Co3Ni4Pt (P2/m)
functional: HSE06
remark: another spin order may be lower
magnetic moment per formula unit: 9.41 μB